DFT results

## MnCsTe2 [C2/c, #15]
PBE results
volume of the conventional unit cell (16 atoms): 647.5 Å³

## Li11Mn13O32 [C2/m]
r2SCAN+U results
volume of the conventional unit cell (Z = 2): 1073 Å³
volume per atom: 9.580 Å³

## Al2Ga2N3Sb [Cmm2, #35]
r²SCAN results
volume of the conventional unit cell (Z = 2): 232.6 Å³
volume per atom: 14.54 Å³

## ScGaN2 [R-3m]
r²SCAN results
volume of the conventional unit cell (hexagonal axes, 12 atoms): 125.3 Å³

## Ga3AlTeS2Se [Cm, #8]
PET-OMAD-S+D3(BJ) (machine-learned potential) results
volume of the conventional unit cell: 734.9 Å³
number of formula units Z: 4
volume per atom: 22.96 Å³

## Be3MgSiN4 [P2_1/m, #11]
r²SCAN results
volume of the conventional unit cell: 144.0 Å³
number of atoms in the cell: 18

## La2Rh2Au [P2/m]
HSE06 results
volume of the conventional unit cell (5 atoms): 116.1 Å³
volume per atom: 23.22 Å³

## ordered NbGa0.5Al1.5 [R-3m, #166]
WC results
volume of the conventional unit cell (hexagonal axes, 18 atoms): 280.9 Å³
volume per atom: 15.60 Å³